Calculated properties

Al3GaSe2S2 [Pm] by HSE06+D3 -> cell volume V 188.6 Å³, number of formula units Z 1
Os8Al4Ge3Si6 [C2/c] by DFT-r2SCAN -> cell volume V 1205 Å³, number of atoms in the cell 84, volume per atom 14.35 Å³
rhombohedral LiFeSe2 [R-3m] by DFT-r2SCAN -> conventional cell volume (hexagonal axes, 12 atoms) 223.9 Å³, volume per atom 18.65 Å³
hexagonal Pa3Tc2RhSn3 [P-6] by DFT-r2SCAN -> conventional cell volume 191.0 Å³, number of formula units Z 1
hexagonal AgCu2Sn2 [P-6m2] by AM05 -> cell volume V 94.66 Å³, number of formula units Z 1
trigonal YCuSe2 [P3m1] by DFT-r2SCAN -> unit cell volume (Z = 1) 92.32 Å³
hexagonal Nb3W2Si3 [P6_3/mcm] by DFT-PBEsol -> unit-cell volume 244.1 Å³, number of atoms in the cell 16
monoclinic Mg4La4N4S3O [Cm] by DFT-r2SCAN -> conventional cell volume 612.4 Å³, number of formula units Z 2, volume per atom 19.14 Å³
CaScAg2Pb2 [P-3m1] by r2SCAN+rVV10 -> volume of the unit cell (Z = 1) 143.7 Å³
NaNi4O4F [I4/mmm] by r2SCAN+rVV10 -> unit cell volume 187.0 Å³, number of formula units Z 2
rhombohedral Ti3VMoN5 [R3m] by DFT-r2SCAN -> unit cell volume (hexagonal axes, 30 atoms) 283.5 Å³
rutile-type zirconia by DFT-HSE06 -> unit cell volume 76.63 Å³, number of formula units Z 2
trigonal Cu2AuCl3 [P-3m1] by DFT-r2SCAN -> volume of the conventional unit cell 107.3 Å³, number of formula units Z 1, volume per atom 17.88 Å³
trigonal CSi2 [P3m1] by GFN1-xTB (tight binding) -> volume of the conventional unit cell 172.5 Å³, number of atoms in the cell 12, volume per atom 14.38 Å³
wurtzite InN [P63mc] by PET-MAD (a learned potential that was trained on r2SCAN), at its own relaxed structure and not DFT's -> unit cell volume 62.20 Å³, number of atoms in the cell 4
sphalerite zinc telluride by PET-OMat-S (machine-learned potential) -> volume of the unit cell (Z = 4) 236.3 Å³, volume per atom 29.54 Å³
hexagonal Cs2NaBi3 [P6_3/mmc] by DFT-PBE -> unit cell volume 502.9 Å³, number of formula units Z 2
rhombohedral MgZnO2 [R3m] by DFT-PBE -> volume of the unit cell (hexagonal axes) 295.1 Å³, number of formula units Z 6, volume per atom 12.30 Å³
K2CdZnP2 [P-6m2] by PET-OMat-S (machine-learned potential) -> conventional cell volume 162.9 Å³, number of formula units Z 1
tetragonal BaYNO [P4/mmm] by DFT-r2SCAN -> unit cell volume (Z = 1) 72.40 Å³, volume per atom 18.10 Å³
rhombohedral Ta2Si3C2Ge3 [R3m] by DFT-PBE -> unit cell volume (hexagonal axes) 482.6 Å³, number of formula units Z 3
Fe4TiSi3 [P4/mmm] by MACE-MPA-0 (machine-learned potential) -> conventional cell volume (Z = 1) 86.63 Å³
monoclinic V7WO16 [Cm] by r2SCAN+U -> cell volume (48 atoms) 488.2 Å³
BaSrHfTiO6 [Cm] by PET-MAD-S 1.6 (machine-learned potential) -> unit cell volume (20 atoms) 264.8 Å³
orthorhombic K3VAs2 [Ibam] by DFT-r2SCAN -> volume of the unit cell 751.7 Å³, number of atoms in the cell 24
tetragonal Sr2SnSb2 [P4/mbm] by PET-OMAD-S (machine-learned potential) -> unit cell volume (10 atoms) 313.4 Å³
rhombohedral Nb2Fe3Sn2 [R3m] by PET-OMat-S (machine-learned potential) -> volume of the conventional unit cell (hexagonal axes, 21 atoms) 335.4 Å³
Tm6Ni2Pb [Immm] by DFT-r2SCAN -> cell volume V 875.2 Å³, number of atoms in the cell 36
O'3-sodium nickel oxide by PET-OMat-S (machine-learned potential) -> unit-cell volume (8 atoms) 81.83 Å³, volume per atom 10.23 Å³
diamond cubic silicon by DFT-r2SCAN -> unit cell volume (8 atoms) 161.0 Å³
rhombohedral InAgBr2 [R3m] by PET-MAD-S 1.6 (machine-learned potential) -> volume of the conventional unit cell (hexagonal axes) 452.8 Å³, number of formula units Z 3, volume per atom 37.73 Å³
monoclinic TiTaS4 [P2/m] by DFT-r2SCAN -> volume of the unit cell (6 atoms) 122.0 Å³, volume per atom 20.33 Å³